Simulation summary

Calculations on Bi1 Hg1 Na3 [R3m, No. 160] with r²SCAN+rVV10 yield a computed band gap of 0.15 eV. With DFT (r2SCAN), we obtain for Mn8Co [I4/mmm] a density of 6.56 g/cm³, an energy above competing phases of 8 meV/atom, a cohesive energy of 3.46 eV/atom and a states at Fermi level of 0.52 per eV per atom. Calculations on ScIr2Ga2 [P4/mbm] with DFT (r2SCAN) yield a mean Bader basin volume (Sc) of 11.2 Å³, a mean Bader basin volume (Ir) of 21.5 Å³ and a mean Bader basin volume (Ga) of 11.4 Å³. Calculations on BiGa2Se4 [P4/nnc] with r²SCAN+rVV10 yield a bulk modulus of 26 GPa. Calculations on ordered Ni$_{2}$Sb$_{0.5}$As$_{0.5}$ [Imma, No. 74] with DFT (r2SCAN) yield a states at the Fermi level of 0.62 per eV per atom. Calculations on Cs1 F5 Ni1 Pd1 [Imma, No. 74] with r²SCAN+U and HSE06 yield an electronic permittivity of 2.61, an ionic permittivity of 4.89, a refractive index of 1.62, a birefringence of 0.043, a reflectance below the gap of 0.055 and an electronic polarisability of 10.7 Å³ per formula unit. With DFT (r2SCAN), we obtain for P1 Re1 Ru1 [Pnma, No. 62] a volume of 13.2 Å³/atom. Calculations on Cu$_{2}$O(SeO$_{3}$) (copper oxyselenite) [P4$_{1}$, No. 76] with r²SCAN+U yield a formation energy of -0.81 eV/atom. Calculations on MnP$_{2}$O$_{6}$ (manganese(II) metaphosphate) [C2/c, No. 15] (for T = 300 K) with r²SCAN+U yield a frequency below which heat is carried in 100 nm grains (50%) of 115 cm-1 and a frequency below which heat is carried in 100 nm grains (90%) of 514 cm-1. Calculations on InPSeS3 [P1] with r²SCAN and r²SCAN+rVV10 yield an electronic permittivity of 5.63, an ionic permittivity of 3.35, a refractive index of 2.37, a birefringence of 0.105, a reflectance below the gap of 0.166 and an electronic polarisability of 21.7 Å³ per formula unit. Calculations on a neutral vacancy on the selenium sublattice in Al1 Cu1 S1 Se1 [I2$_{1}$2$_{1}$2$_{1}$, No. 24] (Se-rich limit) with DFT (r2SCAN) yield a formation energy of 3.37 eV. With DFT (r2SCAN), we obtain for Au1 Ge1 Mg2 [P4/mmm, No. 123] a plasma frequency of 8.55 eV, a rms Fermi velocity of 12.8 ×10⁵ m/s, a resistivity times mean free path of 8.86 ×10⁻¹⁶ Ω m², a lowest plasma frequency of 8.53 eV, a highest plasma frequency of 8.61 eV and a resistivity times mean free path along best axis of 8.15 ×10⁻¹⁶ Ω m². Calculations on Cs3 K2 Np1 O6 [C2/m, No. 12] with DFT (r2SCAN) yield a formation energy of -2.18 eV/atom. Calculations on La2NiPt3In2 [P3m1] with DFT (r2SCAN) yield an interband ε2 (3 eV) of 9.5 and an interband ε2 (5 eV) of 8.0. Calculations on O12 W2 Y5 [C2/m, No. 12] with r²SCAN+U yield an elastic constant (C44) of 61.2 GPa, an elastic constant (C55) of 84.1 GPa, an elastic constant (C66) of 62.9 GPa, an elastic constant (C15) of -3.4 GPa, an elastic constant (C25) of 3.9 GPa and an elastic constant (C35) of -4.6 GPa. With r²SCAN+U, we obtain for Ca1 Cu1 Mg6 O8 [P4/mmm, No. 123] a volume of 10.0 Å³/atom. Calculations on In0.375Al0.625Sb/In0.5625Ga0.4375Sb on InP0.25Sb0.75(001) with HSE06 with spin–orbit coupling yield an electron barrier from the first layer into the second of -0.718 eV, a hole barrier from the first layer into the second of -0.258 eV, a computed first layer's gap of 1.112 eV and a computed second layer's gap of 0.136 eV. With DFT (r2SCAN), we obtain for Ir3 Ru1 Ti4 [Fmmm, No. 69] an electrons per atom (filled shells, Ti 3d) of 2.8, a band centre from the Fermi level (filled shells, Ti 3d) of -3.05 eV, an electrons per atom (filled shells, Ru 4d) of 7.4, a band centre from the Fermi level (filled shells, Ru 4d) of -3.06 eV, an electrons per atom (filled shells, Ir 5d) of 8.0 and a band centre from the Fermi level (filled shells, Ir 5d) of -3.89 eV. With DFT (r2SCAN), we obtain for Nb5 Pd2 Ta2 [P$\bar{1}$, No. 2] a width of hyperbolic range of 0.00 eV and a mean interband ε2 from 800 to 2500 nm of 71. Calculations on As2 Gd1 Li3 [P$\bar{3}$m1, No. 164] with DFT (r2SCAN) yield a band centre from the valence band top (filled shells, As 4p) of -2.26 eV. With PBE0, we obtain for B5AlN4P2 [R3] (-0.5% biaxial strain in the (0001) plane) a computed band gap of 3.94 eV. With hybrid DFT (HSE06), we obtain for Au2 La1 Zn2 [Fmmm, No. 69] a density of states within about 0.4 eV of the Fermi level of 0.459 states/eV per atom. Calculations on Cl8 In1 Pa1 Tl2 [P2/m, No. 10] with r²SCAN+rVV10 yield an effective density of valence states at 300 K of 1e+20 per cm³ and a distance to the next valence band of 0.40 eV. With DFT (r2SCAN), we obtain for Al1 F5 Zn1 [C2/c, No. 15] (remark: has imaginary modes; without LO-TO splitting) a highest zone-center phonon frequency of 697 cm-1.